Within DFT (r2SCAN), Nb3AuN (space group Cmcm, No. 63) is found to have an interband ε2 (3 eV) of 19 and an interband ε2 (5 eV) of 9.1. Within DFT (r2SCAN), Sr4Pt2Ag (space group R-3m, No. 166) is found to have an interband ε2 (0.5 eV) of 40, an interband ε2 (0.75 eV) of 34, an interband ε2 (1 eV) of 28, an interband ε2 (1.25 eV) of 21, an interband ε2 (1.5 eV) of 14 and an interband ε2 (2 eV) of 15. Within DFT (r2SCAN), Cu5Au6In (space group P2/m, No. 10) is found to have an interband ε2 (0.5 eV) of 86, an interband ε2 (0.75 eV) of 29, an interband ε2 (1 eV) of 11, an interband ε2 (1.25 eV) of 5.6, an interband ε2 (1.5 eV) of 3.4 and an interband ε2 (2 eV) of 4.7. Mg5Ir2 (space group P63/mmc, No. 194) was studied in DFT (r2SCAN), where its interband ε2 (0.5 eV) equals 46, its interband ε2 (0.75 eV) equals 41, its interband ε2 (1 eV) equals 34, its interband ε2 (1.25 eV) equals 37, its interband ε2 (1.5 eV) equals 27 and its interband ε2 (2 eV) equals 16. Within DFT (r2SCAN), Y5PdAl4 (space group P4/mmm, No. 123) is found to have an interband ε2 (3 eV) of 14 and an interband ε2 (5 eV) of 5.4. HfTiBi4 (space group I422) was studied in r2SCAN+rVV10, where its interband ε2 (3 eV) equals 25 and its interband ε2 (5 eV) equals 9.5. Within DFT (r2SCAN), BaPd4Ga8 (space group I4/mmm, No. 139) is found to have an interband ε2 (3 eV) of 11 and an interband ε2 (5 eV) of 8.8. Within DFT (r2SCAN), NbFe4Pd (space group F-43m) is found to have an interband ε2 (3 eV) of 17 and an interband ε2 (5 eV) of 9.4.